{"compound": "CoMnGaO4", "space_group": "P4122", "method": "HSE", "sizes of the largest moments within atomic spheres (Mn) [μB]": 4.01}
{"compound": "ordered TiI0.5Cl2.5", "space_group": "No. 38", "method": "HSE", "sizes of the largest moments within atomic spheres (Ti) [μB]": 0.73}
{"compound": "SrU(BO3)2", "space_group": "No. 148", "method": "HSE", "sizes of the largest moments within atomic spheres (U) [μB]": 1.71}
{"compound": "SrIrO3", "space_group": "C2/c", "method": "HSE", "sizes of the largest moments within atomic spheres (Ir) [μB]": 0.50, "sizes of the largest moments within atomic spheres (O) [μB]": 0.11}
{"compound": "NaCoH2BP2O9", "space_group": "No. 14", "method": "HSE", "sizes of the largest moments within atomic spheres (Co) [μB]": 2.63}
{"compound": "Bi5Nb2O12", "space_group": "C2/m", "method": "HSE", "sizes of the largest moments within atomic spheres (Nb) [μB]": 0.20}
{"compound": "AgTeO4", "space_group": "No. 14", "method": "HSE", "sizes of the largest moments within atomic spheres (Ag) [μB]": 0.51}
{"compound": "CoBPO4(OH)2", "space_group": "No. 152", "method": "HSE", "sizes of the largest moments within atomic spheres (Co) [μB]": 2.66}
{"compound": "MnSO3 (manganese sulfite)", "space_group": "No. 148", "method": "HSE", "sizes of the largest moments within atomic spheres (Mn) [μB]": 4.28}
{"compound": "Cs2NaMoBr6", "space_group": "Fm-3m", "method": "HSE", "sizes of the largest moments within atomic spheres (Mo) [μB]": 2.25}
{"compound": "PdAuTeO6", "space_group": "C2/c", "method": "HSE", "sizes of the largest moments within atomic spheres (Au) [μB]": 0.50}
{"compound": "NaPdH2F8", "space_group": "No. 2", "method": "HSE", "sizes of the largest moments within atomic spheres (Pd) [μB]": 0.41, "sizes of the largest moments within atomic spheres (F) [μB]": 0.17}
{"compound": "K3Na2F6", "space_group": "C2/m", "method": "HSE", "sizes of the largest moments within atomic spheres (F) [μB]": 0.23}
{"compound": "MnVO4", "space_group": "Cm", "method": "HSE", "sizes of the largest moments within atomic spheres (Mn) [μB]": 3.36, "sizes of the largest moments within atomic spheres (V) [μB]": 0.15}
{"compound": "CsCo2PuCl8", "space_group": "No. 155", "method": "HSE", "sizes of the largest moments within atomic spheres (Pu) [μB]": 4.71, "sizes of the largest moments within atomic spheres (Co) [μB]": 2.57}
{"compound": "C24H44Cu2O10", "space_group": "No. 2", "method": "HSE", "sizes of the largest moments within atomic spheres (Cu) [μB]": 0.74}
{"compound": "CoInGa2O6", "space_group": "No. 15", "method": "HSE", "sizes of the largest moments within atomic spheres (Co) [μB]": 3.08, "sizes of the largest moments within atomic spheres (O) [μB]": 0.16}
{"compound": "Co(N2H5)2(SO4)2", "space_group": "No. 2", "method": "HSE", "sizes of the largest moments within atomic spheres (Co) [μB]": 2.65}
{"compound": "Fe(NH3)2PO4", "space_group": "P21/c", "method": "HSE", "sizes of the largest moments within atomic spheres (Fe) [μB]": 4.07}
{"compound": "Li3VCl6", "space_group": "C2", "method": "HSE", "sizes of the largest moments within atomic spheres (V) [μB]": 1.76}
{"compound": "Ba3TiAs3", "space_group": "Cmce", "method": "HSE", "sizes of the largest moments within atomic spheres (Ti) [μB]": 0.62}
{"compound": "NiV3O8", "space_group": "No. 5", "method": "HSE", "sizes of the largest moments within atomic spheres (Ni) [μB]": 1.67, "sizes of the largest moments within atomic spheres (V) [μB]": 0.68}
{"compound": "C4H20MnN4O18V6", "space_group": "P-1", "method": "HSE", "sizes of the largest moments within atomic spheres (Mn) [μB]": 4.18}
{"compound": "Si64Se", "space_group": "P-43m", "method": "HSE", "sizes of the largest moments within atomic spheres (Se) [μB]": 0.42}
{"compound": "CuAu2F8", "space_group": "P21/c", "method": "HSE", "sizes of the largest moments within atomic spheres (Cu) [μB]": 0.83}
{"compound": "FrVMo2O8", "space_group": "No. 164", "method": "HSE", "sizes of the largest moments within atomic spheres (V) [μB]": 1.50}
{"compound": "LaFeWO6", "space_group": "No. 7", "method": "HSE", "sizes of the largest moments within atomic spheres (Fe) [μB]": 4.04}
{"compound": "TlCoF3", "space_group": "No. 221", "method": "HSE", "sizes of the largest moments within atomic spheres (Co) [μB]": 2.66}
{"compound": "Na2AgCuBr6", "space_group": "No. 1", "method": "HSE", "sizes of the largest moments within atomic spheres (Cu) [μB]": 0.52, "sizes of the largest moments within atomic spheres (Ag) [μB]": 0.24, "sizes of the largest moments within atomic spheres (Br) [μB]": 0.11}
{"compound": "RbSnP2S7", "space_group": "No. 5", "method": "HSE", "sizes of the largest moments within atomic spheres (Sn) [μB]": 0.20}
{"compound": "KCaTiCl6", "space_group": "No. 15", "method": "HSE", "sizes of the largest moments within atomic spheres (Ti) [μB]": 0.83}
{"compound": "Sr2UF8", "space_group": "No. 12", "method": "HSE", "sizes of the largest moments within atomic spheres (U) [μB]": 1.67}